{"compound": "elemental lithium (Li)", "space_group": "No. 229", "method": "vdW-DF3-opt2", "remark": "from a calculation that gave no moduli", "elastic constant C44 [GPa]": 11.1, "elastic constant C66 [GPa]": 11.1, "experimental value": "C44 = 8.78 GPa (bcc, single crystal, 298 K)"}
{"compound": "BeLi2Si", "space_group": "No. 216", "method": "PBEsol", "elastic constant C44 [GPa]": 79.44, "Poisson's ratio (Hill average)": 0.127, "longitudinal speed of sound in a polycrystal [km/s]": 9.209, "transverse speed of sound in a polycrystal [km/s]": 6.019, "elastic Debye temperature [K]": 868.2}
{"compound": "SrLaCuGa", "space_group": "F-43m", "method": "HSE06", "elastic constant C44 [GPa]": 27.47, "Poisson's ratio (Hill average)": 0.267, "longitudinal speed of sound in a polycrystal [km/s]": 3.642, "transverse speed of sound in a polycrystal [km/s]": 2.054, "elastic Debye temperature [K]": 226.3}
{"compound": "Cd3BeZn2Se6", "space_group": "No. 156", "method": "PET-MAD-S 1.6 (machine-learned potential)", "elastic constant C44 [GPa]": 17.82, "Poisson's ratio (Hill average)": 0.328, "longitudinal speed of sound in a polycrystal [km/s]": 3.931, "transverse speed of sound in a polycrystal [km/s]": 1.989, "elastic Debye temperature [K]": 227.8}
{"compound": "tetragonal zircon bismuth vanadium tetraoxide", "space_group": "No. 141", "method": "PET-MAD-S 1.6 (machine-learned potential)", "elastic constant C44 [GPa]": 36.42, "Poisson's ratio (Hill average)": 0.355, "longitudinal speed of sound in a polycrystal [km/s]": 5.098, "transverse speed of sound in a polycrystal [km/s]": 2.415, "elastic Debye temperature [K]": 333.6}
{"compound": "MgPtSn", "space_group": "F-43m", "method": "r2SCAN", "elastic constant C44 [GPa]": 37.17, "Poisson's ratio (Hill average)": 0.343, "longitudinal speed of sound in a polycrystal [km/s]": 4.087, "transverse speed of sound in a polycrystal [km/s]": 1.997, "elastic Debye temperature [K]": 242.8}
{"compound": "GaBiO3", "space_group": "No. 161", "method": "PET-OMAD-S (machine-learned potential)", "elastic constant C44 [GPa]": 39.94, "Poisson's ratio (Hill average)": 0.332, "longitudinal speed of sound in a polycrystal [km/s]": 4.460, "transverse speed of sound in a polycrystal [km/s]": 2.235, "elastic Debye temperature [K]": 325.6}
{"compound": "Cu2ScO4", "space_group": "No. 88", "method": "SevenNet-l3i5 (machine-learned potential)", "elastic constant C44 [GPa]": 42.99, "Poisson's ratio (Hill average)": 0.373, "longitudinal speed of sound in a polycrystal [km/s]": 6.608, "transverse speed of sound in a polycrystal [km/s]": 2.975, "elastic Debye temperature [K]": 461.0}